Crystal; Symmetry; System; Method; Remark; Result; observed
rhombohedral TaW6Al intermetallic; R-3m, rhombohedral; -; r2SCAN+SOC; -; electronic density of states near the Fermi level (within about 0.2 eV) 0.531 states/eV per atom; -
trigonal BiGeO6Sb; P312, trigonal; -; r2SCAN; -; highest polar longitudinal optical phonon frequency 709 cm-1; -
tetragonal YPt2CuAl intermetallic; I-4m2, tetragonal; -; r2SCAN; -; "optical absorption per unit volume of a small spherical particle in water between 400 and 700 nm 22 μm²/μm³; optical absorption per unit volume of a small spherical particle in water between 700 and 1350 nm 4.8 μm²/μm³"; -
CsYZnTe3; Cmcm; -; r2SCAN; -; bulk modulus 20 GPa; -
I-42d CdGeAs2(100) on F-43m BeSe(100); -; -; r2SCAN+rVV10 with HSE06 band edges; -; "valence band discontinuity ΔE_v (positive if higher in CdGeAs2) 1.55 eV; conduction band discontinuity ΔE_c (positive if higher in CdGeAs2) -1.33 eV"; -
monoclinic AsPRh; P21/c, monoclinic; -; r2SCAN; without LO-TO splitting; highest Γ-point phonon frequency 458 cm-1; -
hexagonal YZnSn intermetallic; P63/mmc, hexagonal; +1% biaxial strain in the (0001) plane; PBEsol; -; calculated VBM–CBM gap 0.00 eV; -
gillespite-type CaCrO10Si4; -; at 300 K; r2SCAN+U; -; lattice thermal conductivity along the c axis 1.0 W m⁻¹ K⁻¹; -
orthorhombic Ag2GeO3; P212121, orthorhombic; -; HSE06; -; "calculated E_g (direct) 1.33 eV; calculated band gap including spin-orbit coupling 1.30 eV"; Ag2GeO3 (phase not stated): band gap 1.8 eV
monoclinic zirconium tungsten molybdenum nitride (ZrWMoN2); Cc, monoclinic; (010) facet, 5.2 Å film; r2SCAN; -; surface formation energy 2.28 J/m²; -
monoclinic CaO13P3Ti3; P21/m, monoclinic; -; r2SCAN+U; -; "energy above hull (E_hull) 12 meV/atom; density 3.24 g cm⁻³"; -
tetragonal calcium vanadium tungsten oxide (Ca2VWO6); I4/m, tetragonal; -; r2SCAN+U; -; "shortest W–O distance 1.90 Å; shortest V–O distance 1.97 Å; shortest Ca–O distance 2.44 Å"; -
trigonal AsBiKRbZn2; P3m1, trigonal; -; r2SCAN+rVV10; -; N(E_F) including spin-orbit coupling 0.03 per eV per atom; -
wurtzite AlAs; P63mc; Al on As's site; r2SCAN with HSE06 band edges; -; "unpaired electron number in the q = +2 state 2; unpaired electron number in the q = 0 state 2; unpaired electron number in the q = -1 state 1; unpaired electron number in the q = -2 state 0.00"; -
orthorhombic mercury zinc nickel fluoride (HgZnNi2F8); Cmmm, orthorhombic; -; r2SCAN+U; -; CBM effective mass 0.55 m_0; -
orthorhombic Mn6Rh5Pt intermetallic; Immm, orthorhombic; -; r2SCAN; -; "average partial charge on manganese by Bader partitioning 0.86 e; average partial charge on rhodium by Bader partitioning -0.79 e; average partial charge on platinum by Bader partitioning -1.17 e"; -
beta-O5V2(102); P21/m, monoclinic; O-terminated, with V, O, O, O, 2 O, 2 V, 2 O, V and O beneath, from the bulk band edges; HSE06; -; conduction band minimum below the vacuum level 6.62 eV; O5V2 (Pmmn): surface electron affinity 6.46 eV
Cu2CoBr5; Cm; -; r2SCAN+U+rVV10; -; "average partial charge on copper by Bader partitioning 0.68 e; average partial charge on cobalt by Bader partitioning 1.08 e; average partial charge on bromine by Bader partitioning -0.49 e"; -
MgZn2Te3; Cc; (010) surface, 19.8 Å film; PBEsol; -; conduction band minimum below the vacuum level 3.54 eV; -
tetragonal Ge2SbZr5; I4/mcm, tetragonal; -; r2SCAN; -; "bare plasma frequency ω_pl 2.35 eV; RMS Fermi velocity 2.28 ×10⁵ m/s; ρλ 22.2 ×10⁻¹⁶ Ω m²; lowest plasma frequency ω_p 2.02 eV; largest intraband plasma frequency 2.49 eV; ρλ product along the best axis 20.1 ×10⁻¹⁶ Ω m²"; -
Cu2ZrTeSeS; C2/m; -; r2SCAN; -; enthalpy of formation -0.82 eV/atom; -
Ag2Mg3I8; C2/m; -; r2SCAN+rVV10; -; "electric field gradient (EFG) V_zz at silver nuclei 13.3 ×10²¹ V/m²; EFG asymmetry parameter η at the Ag site 0.07"; -
orthorhombic Sc2Mn3 intermetallic; Cmce, orthorhombic; -; r2SCAN; -; magnetic moment 0.00 μB per atom; -
monoclinic B2MgO6Sr2; C2/m, monoclinic; conduction electrons; r2SCAN with spin–orbit coupling; -; "peak relaxation-time-normalized power factor at 300 K 3.5 ×10¹⁰ W/(m K² s); peak relaxation-time-normalized power factor at 600 K 12 ×10¹⁰ W/(m K² s); peak relaxation-time-normalized power factor at 900 K 25 ×10¹⁰ W/(m K² s)"; -
Ba2Cu3O4F2; I4/mmm; -; r2SCAN+U; -; "energy above hull (E_hull) 30 meV/atom; density 5.87 g cm⁻³"; -
orthorhombic Ca2Ir2Cu intermetallic; Immm, orthorhombic; -; PBEsol with spin–orbit coupling; -; phonon energy at 50% accumulation of the 77 K electrical resistivity 11 meV; -
orthorhombic AsLaNRu2; Cmcm, orthorhombic; -; r2SCAN; -; "unscreened free-electron (Drude) plasma energy 3.38 eV; minimum Drude plasma frequency over polarization directions 2.78 eV; lowest plasmon frequency 15.28 eV; opaque-surface solar absorptance α_sol 45 %; fraction of daylight transmitted by a 10-nm-thick film 23 %; spectral extent of optical hyperbolicity 0.00 eV"; -
monoclinic hafnium niobium cobalt silicide (HfNbCoSi2); C2/m, monoclinic; (100) facet, Hf-terminated, with Si beneath; r2SCAN; -; site-projected magnetic moment of the outermost Co atoms 1.42 Bohr magnetons; -
rhombohedral gold tin bromide (Au2SnBr6); R-3, rhombohedral; at 4 GPa; r2SCAN+D3(BJ); -; wavenumber of the lowest-lying optical phonon at the Brillouin zone centre (negative if imaginary) 36.53 cm-1; -
amorphous Ge36Sb18Se31Si15; -; -; r2SCAN+rVV10; a learned potential made the glass; "c_v (harmonic, 500 K) 0.316 J/(g K); c_v (harmonic, 600 K) 0.318 J/(g K)"; -
D022 NbAl3; I4/mmm; neutral Al-on-Nb antisite, 36-atom cell, Nb-rich; r2SCAN; -; formation enthalpy 4.05 eV; -
Cd3TeS2; Fdd2; In on Cd's site, site 16b at 0.02 0.08 0.51, in the growth that favours it most; r2SCAN+rVV10 with HSE06 band edges; -; formation energy with the Fermi level at midgap -0.37 eV; -